DFT results

Calculations on AgBi2FO3 in P2_1/m with r2SCAN+rVV10 yield an isochoric heat capacity (50 K) of 51.8 J/(mol K), an isochoric heat capacity (100 K) of 92.4 J/(mol K), an isochoric heat capacity (200 K) of 135.1 J/(mol K), an isochoric heat capacity (298 K) of 153.3 J/(mol K), an isochoric heat capacity (600 K) of 168.7 J/(mol K) and an isochoric heat capacity (1000 K) of 172.2 J/(mol K).

Calculations on Li7NbO6 in R3 with r²SCAN yield an isochoric heat capacity (50 K) of 14 J/(mol K), an isochoric heat capacity (100 K) of 66 J/(mol K), an isochoric heat capacity (200 K) of 182 J/(mol K), an isochoric heat capacity (298 K) of 249 J/(mol K), an isochoric heat capacity (600 K) of 318 J/(mol K) and an isochoric heat capacity (1000 K) of 337 J/(mol K).

With r2SCAN+rVV10, we obtain for MgMnTe2 in P-4m2 an isochoric heat capacity (50 K) of 40.4 J/(mol K), an isochoric heat capacity (100 K) of 68.8 J/(mol K), an isochoric heat capacity (200 K) of 89.2 J/(mol K), an isochoric heat capacity (298 K) of 94.8 J/(mol K), an isochoric heat capacity (600 K) of 98.4 J/(mol K) and an isochoric heat capacity (1000 K) of 99.2 J/(mol K).

With r²SCAN, we obtain for AlLaSi2 in P-3m1 an isochoric heat capacity (50 K) of 19.6 J/(mol K), an isochoric heat capacity (100 K) of 49.6 J/(mol K), an isochoric heat capacity (200 K) of 79.2 J/(mol K), an isochoric heat capacity (298 K) of 89.2 J/(mol K), an isochoric heat capacity (600 K) of 96.8 J/(mol K) and an isochoric heat capacity (1000 K) of 98.8 J/(mol K).

Calculations on S4Ta3 in P6_3/m with r²SCAN yield an isochoric heat capacity (50 K) of 34.3 J/(mol K), an isochoric heat capacity (100 K) of 81.2 J/(mol K), an isochoric heat capacity (200 K) of 135.8 J/(mol K), an isochoric heat capacity (298 K) of 154.7 J/(mol K), an isochoric heat capacity (600 K) of 169.4 J/(mol K) and an isochoric heat capacity (1000 K) of 172.9 J/(mol K).

Calculations on MgN4WZn2 in I-42m with r²SCAN yield an isochoric heat capacity (50 K) of 24.0 J/(mol K), an isochoric heat capacity (100 K) of 62.4 J/(mol K), an isochoric heat capacity (200 K) of 115.2 J/(mol K), an isochoric heat capacity (298 K) of 146.4 J/(mol K), an isochoric heat capacity (600 K) of 182.4 J/(mol K) and an isochoric heat capacity (1000 K) of 192.8 J/(mol K).

Calculations on MgO6TeZr in P-31c with r²SCAN yield an isochoric heat capacity (50 K) of 20.7 J/(mol K), an isochoric heat capacity (100 K) of 59.4 J/(mol K), an isochoric heat capacity (200 K) of 126.0 J/(mol K), an isochoric heat capacity (298 K) of 165.6 J/(mol K), an isochoric heat capacity (600 K) of 206.1 J/(mol K) and an isochoric heat capacity (1000 K) of 217.8 J/(mol K).

Calculations on ordered W0.5Mo0.5Te2 in P-6m2 with r2SCAN+rVV10 yield an isochoric heat capacity (50 K) of 24.6 J/(mol K), an isochoric heat capacity (100 K) of 50.4 J/(mol K), an isochoric heat capacity (200 K) of 66.9 J/(mol K), an isochoric heat capacity (298 K) of 71.1 J/(mol K), an isochoric heat capacity (600 K) of 73.8 J/(mol K) and an isochoric heat capacity (1000 K) of 74.4 J/(mol K).

With r²SCAN, we obtain for calcium carbonate-IIIb (CaCO3) in P-1 an isochoric heat capacity (50 K) of 13.5 J/(mol K), an isochoric heat capacity (100 K) of 39.0 J/(mol K), an isochoric heat capacity (200 K) of 65.5 J/(mol K), an isochoric heat capacity (298 K) of 79.5 J/(mol K), an isochoric heat capacity (600 K) of 103.5 J/(mol K) and an isochoric heat capacity (1000 K) of 115.0 J/(mol K). Experiment gives CaCO3 (R-3c) a heat capacity of 81.88 J/(mol K) (298 K).

Calculations on C4Co3O12Sr in R3 with r2SCAN+U yield an isochoric heat capacity (50 K) of 56 J/(mol K), an isochoric heat capacity (100 K) of 150 J/(mol K), an isochoric heat capacity (200 K) of 256 J/(mol K), an isochoric heat capacity (298 K) of 314 J/(mol K), an isochoric heat capacity (600 K) of 414 J/(mol K) and an isochoric heat capacity (1000 K) of 460 J/(mol K).

With r2SCAN+rVV10, we obtain for BaCuLaTe3 in Pnma an isochoric heat capacity (50 K) of 83.4 J/(mol K), an isochoric heat capacity (100 K) of 126.0 J/(mol K), an isochoric heat capacity (200 K) of 143.4 J/(mol K), an isochoric heat capacity (298 K) of 146.4 J/(mol K), an isochoric heat capacity (600 K) of 148.8 J/(mol K) and an isochoric heat capacity (1000 K) of 149.4 J/(mol K).

Calculations on CoO6RuSr in P312 with r2SCAN+U yield an isochoric heat capacity (50 K) of 27.9 J/(mol K), an isochoric heat capacity (100 K) of 65.7 J/(mol K), an isochoric heat capacity (200 K) of 127.8 J/(mol K), an isochoric heat capacity (298 K) of 165.6 J/(mol K), an isochoric heat capacity (600 K) of 206.1 J/(mol K) and an isochoric heat capacity (1000 K) of 217.8 J/(mol K).